Crystal, Symmetry, System, Functional, Remark, Result
MgZr3N4, I4/mmm, -, PBEsol+SOC, -, electronic DOS in a window of about ±0.2 eV centered on the Fermi energy 0.223 states/eV per atom
Pd2PtC2, C2, -, HSE06, -, electronic DOS in a window of about ±0.2 eV centered on the Fermi energy 0.310 states/eV per atom
CuHf2Sb3, P-4m2, -, r2SCAN, -, electronic DOS in a window of about ±0.2 eV centered on the Fermi energy 0.481 states/eV per atom; modulus of rigidity (Hill average) 49.39 GPa; Young's modulus (Voigt–Reuss–Hill average) 127.3 GPa; elastic tensor component C11 150.9 GPa; elastic tensor component C12 77.24 GPa; elastic tensor component C13 68.78 GPa
CaIrSn2, Cmcm, under +4.5% shear between [010] and [001], BEEF-vdW, -, electronic DOS in a window of about ±0.2 eV centered on the Fermi energy 0.390 states/eV per atom
TaFeNi2, I4/mmm, -, PBEsol, -, electronic DOS in a window of about ±0.2 eV centered on the Fermi energy 0.792 states/eV per atom; mean magnitude of the group velocity on the Fermi surface 2.699 10⁵ m/s; spin polarization ratio near the Fermi energy -58.19 %; maximum spin magnetic moment on a single atom 1.627 μB; total energy with respect to the Amm2 structure 17.32 meV atom⁻¹
Ge3S4Te2, P3m1, (0001)-plane biaxial strain: +1%, PBEsol+D3(BJ), -, electronic DOS in a window of about ±0.2 eV centered on the Fermi energy 0.521 states/eV per atom
Hf4PdGa, I422, -, revTPSS, -, electronic DOS in a window of about ±0.2 eV centered on the Fermi energy 0.976 states/eV per atom
Mn5Fe, P-62m, -, LAK, -, electronic DOS in a window of about ±0.2 eV centered on the Fermi energy 1.177 states/eV per atom
GdCoGa2, Cmmm, -, PBEsol, -, electronic DOS in a window of about ±0.2 eV centered on the Fermi energy 0.765 states/eV per atom; spin polarization ratio near the Fermi energy 2.19 %; maximum spin magnetic moment on a single atom 6.811 μB
BaCaN4, C2, (001)-plane biaxial strain: -1%, HSE06, -, electronic DOS in a window of about ±0.2 eV centered on the Fermi energy 0.333 states/eV per atom
Mg3RhAg2(10-10) surface, P-3m1, 7.8 Å thick film, r²SCAN+D3(BJ)-ATM, doubtful, electronic DOS in a window of about ±0.2 eV centered on the Fermi energy 0.353 states/eV per atom
Na3Pd, I4/mmm, -, LDA, -, electronic DOS in a window of about ±0.2 eV centered on the Fermi energy 0.358 states/eV per atom; mean magnitude of the group velocity on the Fermi surface 6.506 10⁵ m/s
SrMgZn2Ge2, P-3m1, -, r2SCAN, -, electronic DOS in a window of about ±0.2 eV centered on the Fermi energy 0.118 states/eV per atom
Nb5Ru6Pt(001) surface, Immm, 12.7 Å thick film, HSE06, -, electronic DOS in a window of about ±0.2 eV centered on the Fermi energy 0.520 states/eV per atom
SrScPt2Ga2, P-3m1, -, rev-vdW-DF2, -, electronic DOS in a window of about ±0.2 eV centered on the Fermi energy 0.583 states/eV per atom
Hf2NbS5Te, Cm, -1.5% uniaxial strain along [100], LDA, -, electronic DOS in a window of about ±0.2 eV centered on the Fermi energy 0.382 states/eV per atom